Computed values

hcp Hf (P63/mmc) / PBEsol / unit cell volume: 43.21 Å³ / number of atoms in the cell: 2
As<sub>3</sub>WY (P2<sub>1</sub>/m) / r2SCAN / unit cell volume: 301.4 Å³ / number of atoms in the cell: 10
HfSe<sub>4</sub>Sr<sub>2</sub> (Pbam) / r2SCAN / unit cell volume (14 atoms): 397.0 Å³ / volume per atom: 28.36 Å³
Al<sub>4</sub>Pt<sub>3</sub>Ru (P4/mmm) / LDA / unit cell volume (Z = 1): 109.1 Å³
rock-salt hafnium nitride (Fm-3m) / PET-OMat-S (machine-learned potential) / unit cell volume: 93.20 Å³ / number of formula units Z: 4 / volume per atom: 11.65 Å³
β-lithium aluminide (Fd-3m) / MS2 / unit cell volume: 251.7 Å³ / number of atoms in the cell: 16 / volume per atom: 15.73 Å³
Heusler MnPd<sub>2</sub>Sn / revPBE / unit cell volume: 270.9 Å³ / number of formula units Z: 4 / volume per atom: 16.93 Å³
Ba2Sr2PbGeS8 (Pm) / HSE06 / unit cell volume (Z = 1): 395.2 Å³